First-principles data

[r2SCAN+U+rVV10] Ti2I3Br3 (space group Pm): electron density-of-states effective mass = 11 m_0, conduction band effective density of states Nc at room temperature = 9.4e+20 cm^-3, energy distance to the next-lowest conduction band with the same spin orientation = 0.00 eV, valence-band hole effective mass = 3.9 m_0, hole density-of-states effective mass = 6.5 m_0, effective density of states in the valence band at room temperature = 4.1e+20 cm^-3
[r2SCAN with HSE06 band edges] IrSiS (space group P21/c), P_{S} center: no. of unpaired electrons for defect charge 0 = 1, no. of unpaired electrons for defect charge -1 = 0.00
[HSE06] glassy Hf18.18N18.18O45.45Si18.18, Ag_{Si} center, mean over sites (remark: this method failed its lab check in oxides; a learned potential made the glass): acceptor ionization energy (0/1−) = 1.29 eV, (0/1−) CTL below the CBM = 3.10 eV, (2−/3−) CTL above the VBM = 2.09 eV, (2−/3−) CTL below the CBM = 2.30 eV, (0/2−) CTL above the VBM = 1.79 eV, (0/2−) CTL below the CBM = 2.60 eV
[r2SCAN] LaCu (space group Cmcm): La 5d orbital occupancy per atom = 2.4, La 5d-band center vs. EF (occupied states) = -1.69 eV, La 4f orbital occupancy per atom = 0.1, La 4f-band center vs. EF (occupied states) = -1.54 eV, Cu 3d orbital occupancy per atom = 9.7, Cu 3d-band center vs. EF (occupied states) = -3.26 eV